First-principles data

Within r2SCAN, O7RaSi2Zn2 [Cmcm, no. 63] is found to have a number of 3d electrons per zinc atom in filled states of 9.9, a Zn 3d-band center vs. VBM (occupied states) of -3.97 eV, a number of 3p electrons per silicon atom in filled states of 0.9, a Si 3p-band center vs. VBM (occupied states) of -4.19 eV, a number of 2p electrons per oxygen atom in filled states of 5.3 and an O 2p-band center vs. VBM (occupied states) of -2.70 eV.

LaLi3Se6Y2 [C2/m, no. 12] was studied in r2SCAN, where its number of 5d electrons per lanthanum atom in filled states equals 1.8, its number of 4f electrons per lanthanum atom in filled states equals 0.2, its La 4f-band center vs. VBM (occupied states) equals -1.10 eV, its number of 4d electrons per yttrium atom in filled states equals 1.8, its number of 4p electrons per selenium atom in filled states equals 4.9 and its Se 4p-band center vs. VBM (occupied states) equals -1.71 eV.

Within r2SCAN, AgInZn6 [Pmm2, no. 25] is found to have a number of 4d electrons per silver atom in filled states of 9.8, a mean energy of the filled silver 4d states measured from the Fermi level of -5.60 eV, a number of 3d electrons per zinc atom in filled states of 10, a mean energy of the filled zinc 3d states measured from the Fermi level of -8.02 eV, a number of 5s electrons per indium atom in filled states of 1.6 and a mean energy of the filled indium 5s states measured from the Fermi level of -6.55 eV.

BiNiO6Pt [P42nm, no. 102] was studied in r2SCAN+U, where its number of 5d electrons per platinum atom in filled states equals 7.3, its Pt 5d-band center vs. VBM (occupied states) equals -4.63 eV, its number of 2p electrons per oxygen atom in filled states equals 4.9 and its O 2p-band center vs. VBM (occupied states) equals -3.35 eV.

CaCe2N5P [I4/mcm, no. 140] was studied in r2SCAN, where its number of 5d electrons per cerium atom in filled states equals 1.7, its Ce 5d-band center vs. VBM (occupied states) equals -3.41 eV, its number of 4f electrons per cerium atom in filled states equals 1.0, its Ce 4f-band center vs. VBM (occupied states) equals -1.59 eV, its number of 3p electrons per phosphorus atom in filled states equals 1.1 and its P 3p-band center vs. VBM (occupied states) equals -5.35 eV.

C15H14F2O3S [P-1, no. 2] was studied in r2SCAN+rVV10, where its number of 2p electrons per carbon atom in filled states equals 2.8, its C 2p-band center vs. VBM (occupied states) equals -4.51 eV, its number of 1s electrons per hydrogen atom in filled states equals 0.7, its H 1s-band center vs. VBM (occupied states) equals -5.19 eV, its number of 2p electrons per oxygen atom in filled states equals 4.7 and its O 2p-band center vs. VBM (occupied states) equals -3.83 eV.

Within r2SCAN, Fe2MnV3 [P4/mmm, no. 123] is found to have a number of 3d electrons per vanadium atom in filled states of 3.9, a mean energy of the filled vanadium 3d states measured from the Fermi level of -2.26 eV, a number of 3d electrons per manganese atom in filled states of 5.8, a mean energy of the filled manganese 3d states measured from the Fermi level of -2.74 eV, a number of 3d electrons per iron atom in filled states of 6.7 and a mean energy of the filled iron 3d states measured from the Fermi level of -3.28 eV.

Al2PtSr [Cmcm, no. 63] was studied in r2SCAN, where its number of 5d electrons per platinum atom in filled states equals 9.1, its mean energy of the filled platinum 5d states measured from the Fermi level equals -4.03 eV, its number of 3p electrons per aluminum atom in filled states equals 2.4 and its mean energy of the filled aluminum 3p states measured from the Fermi level equals -2.90 eV.

Within r2SCAN, B4MnMoV2 [Pmm2, no. 25] is found to have a number of 3d electrons per vanadium atom in filled states of 3.9, a mean energy of the filled vanadium 3d states measured from the Fermi level of -2.65 eV, a number of 4d electrons per molybdenum atom in filled states of 5.2, a mean energy of the filled molybdenum 4d states measured from the Fermi level of -3.66 eV, a number of 3d electrons per manganese atom in filled states of 5.7 and a mean energy of the filled manganese 3d states measured from the Fermi level of -2.76 eV.

InPdSr2 [R3m, no. 160] was studied in r2SCAN+rVV10, where its number of 4d electrons per palladium atom in filled states equals 9.5, its mean energy of the filled palladium 4d states measured from the Fermi level equals -2.89 eV, its number of 5s electrons per indium atom in filled states equals 1.5, its mean energy of the filled indium 5s states measured from the Fermi level equals -5.53 eV, its number of 5p electrons per indium atom in filled states equals 2.7 and its mean energy of the filled indium 5p states measured from the Fermi level equals -1.78 eV.

Ba2Cd [I4/mmm, no. 139] was studied in r2SCAN+rVV10, where its number of 5p electrons per barium atom in filled states equals 6.0, its mean energy of the filled barium 5p states measured from the Fermi level equals -14.41 eV, its number of 4d electrons per cadmium atom in filled states equals 10 and its mean energy of the filled cadmium 4d states measured from the Fermi level equals -8.87 eV.

ordered Ba0.625Sr0.125Ca0.25 [Cmcm, no. 63] was studied in r2SCAN, where its number of 5p electrons per barium atom in filled states equals 6.0 and its mean energy of the filled barium 5p states measured from the Fermi level equals -14.70 eV.

V4ZnGa3 [Pmna] was studied in r2SCAN, where its number of 4p electrons per gallium atom in filled states equals 2.6 and its mean energy of the filled gallium 4p states measured from the Fermi level equals -3.66 eV.

Cr2Fe3O24P6Te [R3, no. 146] was studied in r2SCAN+U, where its number of 5s electrons per tellurium atom in filled states equals 1.7, its Te 5s-band center vs. VBM (occupied states) equals -10.43 eV, its number of 5p electrons per tellurium atom in filled states equals 1.8, its Te 5p-band center vs. VBM (occupied states) equals -7.44 eV, its number of 2p electrons per oxygen atom in filled states equals 5.0 and its O 2p-band center vs. VBM (occupied states) equals -4.98 eV.

F7PuZr [P21, no. 4] was studied in r2SCAN+U, where its number of 6d electrons per plutonium atom in filled states equals 0.9, its Pu 6d-band center vs. VBM (occupied states) equals -6.15 eV, its number of 5f electrons per plutonium atom in filled states equals 5.1, its Pu 5f-band center vs. VBM (occupied states) equals -0.51 eV, its number of 4d electrons per zirconium atom in filled states equals 1.5 and its Zr 4d-band center vs. VBM (occupied states) equals -6.68 eV.

Within r2SCAN, Cu2Ga3La2 [C2/m, no. 12] is found to have a number of 4s electrons per gallium atom in filled states of 1.1, a mean energy of the filled gallium 4s states measured from the Fermi level of -6.45 eV, a number of 4p electrons per gallium atom in filled states of 2.3 and a mean energy of the filled gallium 4p states measured from the Fermi level of -2.64 eV.

CrGdIrO6 [P-31c, no. 163] was studied in r2SCAN+U, where its number of 5d electrons per gadolinium atom in filled states equals 1.0, its Gd 5d-band center vs. VBM (occupied states) equals -4.04 eV, its number of 4f electrons per gadolinium atom in filled states equals 7.1, its Gd 4f-band center vs. VBM (occupied states) equals -3.50 eV, its number of 3d electrons per chromium atom in filled states equals 4.0 and its Cr 3d-band center vs. VBM (occupied states) equals -2.53 eV.

Within r2SCAN+rVV10, Br6Cs2CuSc [Fm-3m, no. 225] is found to have a number of 5p electrons per cesium atom in filled states of 6.0, a Cs 5p-band center vs. VBM (occupied states) of -7.90 eV, a number of 3d electrons per copper atom in filled states of 9.9, a Cu 3d-band center vs. VBM (occupied states) of -0.56 eV, a number of 3d electrons per scandium atom in filled states of 1.6 and a number of 4p electrons per bromine atom in filled states of 5.6.

LaPtZn4 [Pmma, no. 51] was studied in r2SCAN, where its number of 3d electrons per zinc atom in filled states equals 10 and its mean energy of the filled zinc 3d states measured from the Fermi level equals -7.28 eV.

Within r2SCAN+rVV10, KEuBr3 [Cmcm] is found to have a number of 3p electrons per potassium atom in filled states of 6.0, a K 3p-band center vs. VBM (occupied states) of -15.35 eV, a number of 5d electrons per europium atom in filled states of 1.2, a number of 4f electrons per europium atom in filled states of 7.0, a Eu 4f-band center vs. VBM (occupied states) of -0.10 eV and a number of 4p electrons per bromine atom in filled states of 5.5.

Within r2SCAN, Cd3Li [P63/mmc, no. 194] is found to have a number of 4d electrons per cadmium atom in filled states of 10 and a mean energy of the filled cadmium 4d states measured from the Fermi level of -9.32 eV.

GeLuTe3 [P-31m, no. 162] was studied in r2SCAN+rVV10, where its number of 5d electrons per lutetium atom in filled states equals 1.9, its number of 4f electrons per lutetium atom in filled states equals 14, its Lu 4f-band center vs. VBM (occupied states) equals -4.86 eV, its number of 4s electrons per germanium atom in filled states equals 1.4, its Ge 4s-band center vs. VBM (occupied states) equals -8.98 eV and its number of 4p electrons per germanium atom in filled states equals 2.5.

Within r2SCAN, La2Rh4Ge3 [Cmce] is found to have a number of 5d electrons per lanthanum atom in filled states of 2.2, a mean energy of the filled lanthanum 5d states measured from the Fermi level of -3.01 eV, a number of 4f electrons per lanthanum atom in filled states of 0.2, a mean energy of the filled lanthanum 4f states measured from the Fermi level of -2.15 eV, a number of 4d electrons per rhodium atom in filled states of 8.3 and a mean energy of the filled rhodium 4d states measured from the Fermi level of -2.75 eV.

Ni2O6SbSc [R3, no. 146] was studied in r2SCAN+U, where its number of 3d electrons per nickel atom in filled states equals 8.2, its Ni 3d-band center vs. VBM (occupied states) equals -2.48 eV, its number of 3d electrons per scandium atom in filled states equals 1.2, its Sc 3d-band center vs. VBM (occupied states) equals -3.32 eV, its number of 5s electrons per antimony atom in filled states equals 0.7 and its Sb 5s-band center vs. VBM (occupied states) equals -8.26 eV.